DFT results

* rhombohedral palladium tin selenide (Pd3Sn2Se2) (space group R-3m, rhombohedral): r²SCAN electronic density of states at the Fermi level N(EF) 0.51 per eV per atom
* hexagonal La6AgIn2 intermetallic (space group P-62m, hexagonal): r²SCAN electronic density of states at the Fermi level N(EF) 1.02 per eV per atom